HfNbSi (Ima2) by DFT-PBEsol -> lowest optical phonon frequency at Γ (imaginary shown as negative) 121.4 cm⁻¹
10H-SiC (P3m1, no. 156), at 8 GPa by DFT-PBEsol -> lowest optical phonon frequency at Γ (imaginary shown as negative) 89.93 cm⁻¹, mean clamped-ion dielectric constant 7.106, long-wavelength refractive index n∞ averaged over polarisation directions 2.666, optical anisotropy Δn (ne − no) 0.053 [expt.: SiC (3C, F-43m) at ambient pressure: electronic permittivity 6.52 (300 K); SiC (phase not stated) at ambient pressure: size of the birefringence 0.043 (single crystal, at 589 nm); SiC (α, P63mc) at ambient pressure: refractive index 2.55]
Zn2C3 (C2/m) by DFT-HSE06 -> lowest optical phonon frequency at Γ (imaginary shown as negative) 96.28 cm⁻¹
BiSAt (P21/m, no. 11) by DFT-PBEsol -> lowest optical phonon frequency at Γ (imaginary shown as negative) 33.20 cm⁻¹, mean clamped-ion dielectric constant 9.423, long-wavelength refractive index n∞ averaged over polarisation directions 3.070
CuCd2GaSe4 (I-4) by DFT-HSE06 -> lowest optical phonon frequency at Γ (imaginary shown as negative) 51.75 cm⁻¹
chalcopyrite AgGaS2 (I-42d), -1.5% uniaxial strain along [001] by DFT-PBEsol -> lowest optical phonon frequency at Γ (imaginary shown as negative) 33.23 cm⁻¹
SrO2 (Immm, no. 71), fixed CaO2 cell by vdW-DF2 -> lowest optical phonon frequency at Γ (imaginary shown as negative) 250.6 cm⁻¹
ordered Hf1.5Ti0.5Pd (P4mm, no. 99), under biaxial strain of -0.8% in the (001) plane by DFT-r2SCAN -> lowest optical phonon frequency at Γ (imaginary shown as negative) 62.26 cm⁻¹
CsRb2MgBr5 (Immm, no. 71), under biaxial strain of +1.5% in the (100) plane by DFT-r2SCAN -> lowest optical phonon frequency at Γ (imaginary shown as negative) 37.55 cm⁻¹, mean clamped-ion dielectric constant 2.623, long-wavelength refractive index n∞ averaged over polarisation directions 1.620
In2MnZnF6 (Fm-3m, no. 225) by DFT-r2SCAN -> lowest optical phonon frequency at Γ (imaginary shown as negative) -39.34 cm⁻¹
SrCoO6Br (P312, no. 149), fixed SrCoO6I cell by LDA+U -> lowest optical phonon frequency at Γ (imaginary shown as negative) 121.0 cm⁻¹
ordered Rb0.5Cs2.5P (P3m1, no. 156) by DFT-r2SCAN -> lowest optical phonon frequency at Γ (imaginary shown as negative) 19.03 cm⁻¹